Mo2WC3 in #194
functional: r²SCAN
unit cell volume: 126.7 Å³
number of formula units Z: 2

AlIn3Se6 in #146
functional: r²SCAN
unit cell volume (hexagonal axes): 732.5 Å³
number of formula units Z: 3

Hg3MgSTe3 in #6
functional: GGA-PBEsol
cell volume: 253.6 Å³
number of atoms in the cell: 8
volume per atom: 31.70 Å³

CaRhCu4 in F-43m
functional: r²SCAN
volume of the conventional unit cell: 337.9 Å³
number of formula units Z: 4